First-principles data

- Rh2CoFe4Mn (space group P4mm): r2SCAN largest atomic moment 3.67 μB, magnetisation 2.19 T, size of the spin polarisation at Fermi level 26 %, lead of parallel spins over the best other order 34 meV per magnetic atom
- AmNaCs2Br6 (space group Fm-3m): r2SCAN+rVV10 other spins edge below the valence band top 0.99 eV, other spins edge above the conduction band bottom 2.65 eV
- PdSiS3 (space group C2/m): r2SCAN+rVV10 mean on site force constant (Pd) 203 N/m, mean on site force constant (Si) 290 N/m, mean on site force constant (S) 182 N/m
- monoclinic ZrO2, substitutional Ba on the Zr site: HSE06 (remark: shallow levels aren't counted) lowest stable charge -2 e
- SnIrSc (space group P63/mmc): r2SCAN unscreened plasma energy of free electrons 5.40 eV, least unscreened plasma energy over polarisations 4.81 eV, lowest plasmon 9.77 eV, sunlight absorbed by an opaque piece 46 %, daylight through a 10 nm film 26 %, width of hyperbolic range 0.00 eV
- Mn5V4Si (space group P4/mmm): r2SCAN colour CIELAB (L*) 75, colour CIELAB (a*) 2, colour CIELAB (b*) 0.00, colour CIELAB (C*) 2
- Sn2La5Ge2 (space group Cmce), Sn-119 Moessbauer spectrometry: r2SCAN isomer shift against CaSnO3 or SnO2 (Sn) 1.96 mm/s, quadrupole splitting (Sn) -0.83 mm/s, field gradient Vzz (Sn) 9.84 ×10²¹ V/m², field gradient's asymmetry (Sn) 0.36
- amorphous Y41Si22Lu21Hf16 oxide: r2SCAN+rVV10 (remark: a learned potential made the glass; this method failed its lab check; its conductivities tend to be low) Allen-Feldman thermal conductivity (600 K) 0.799 W/(m K)
- KRb3I4 (space group Cmmm): LDA calculated band gap 3.5 eV
- InPdPtSc(110) surface (space group F-43m), 9.2 Å slab: r2SCAN+SOC (remark: doubtful) density of states within about 0.2 eV of the Fermi level 0.460 states/eV per atom
- SnSrO3 (space group Imma), -1% (100) biaxial strain: mBJ hole mass (harmonic mean over directions) 1.886 m_e
- NiCo8Hf3 (space group R3m): r2SCAN resistivity times mean free path along worst axis 22.8 ×10⁻¹⁶ Ω m², spin polarisation of current 71 %
- PuLaBaO6 (space group P-31c): r2SCAN+U nearest neighbours (Pu–O) 2.00 Å, nearest neighbours (La–O) 2.42 Å, nearest neighbours (Ba–O) 2.72 Å
- Nb5Se4 (space group I4/m), +0.75% shear strain between [001] and [100]: GFN1-xTB (tight binding) density of states within about 0.2 eV of the Fermi level 1.260 states/eV per atom, energy relative to the unstrained cell 0.151 meV/atom, shear stress 0.273 GPa
- MoTa2Se4Te2 (space group P3m1), [11-20] axis strained by -3.6%, remaining dimensions unchanged: HISS density of states within about 0.2 eV of the Fermi level 0.506 states/eV per atom
- Cu5Si (space group P-62m): r2SCAN resistivity at 300 K (a) 8.2 μΩ cm, resistivity at 300 K (c) 5.0 μΩ cm